Calculated properties

When anti-Ruddlesden-Popper Ca4Sb2O [I4/mmm] is calculated with r2SCAN+rVV10, the mean on site force constant (Ca) is 84 N/m, the mean on site force constant (Sb) is 85 N/m and the mean on site force constant (O) is 102 N/m.